Q: What does DFT (r2SCAN) give for Zr2CoNiIr2Al2 (P-4m2)?
A: The compression modulus is 190 GPa.

Task: estimate the r2SCAN+rVV10 result for CsCl-type RbI (#221).
Answer: compression modulus 16 GPa
When RbI (Pm-3m) is measured, the bulk modulus is 10.1 GPa (CsCl structure, high-pressure phase, equation-of-state fit extrapolated to zero pressure, high-pressure X-ray diffraction).

Q: What does DFT (r2SCAN) give for Ti5ZnN6 (#12)?
A: The compression modulus is 279 GPa.

Task: estimate the DFT (r2SCAN) result for Zr4NbNi4P4 (I4/m).
Answer: compression modulus 187 GPa

Task: estimate the DFT (r2SCAN) result for ordered Zr0.5Ti0.5Co2 (#216).
Answer: compression modulus 170 GPa

Task: estimate the r2SCAN+U result for AlMnBiO5 (#55).
Answer: compression modulus 186 GPa

Task: estimate the DFT (r2SCAN) result for Mo3Cr3Ga2 (R32).
Answer: compression modulus 164 GPa

Task: estimate the DFT (r2SCAN) result for RhCoLa6 (#148).
Answer: compression modulus 34 GPa